DFT results

Calculations on YbRu2Si2 (space group I4/mmm) with DFT (r2SCAN) yield a resistivity times mean free path along worst axis of 22.4 ×10⁻¹⁶ Ω m².

With DFT (r2SCAN), we obtain for intermetallic Ca4Pt3Au (space group Pmm2, orthorhombic) a resistivity times mean free path along worst axis of 44.4 ×10⁻¹⁶ Ω m².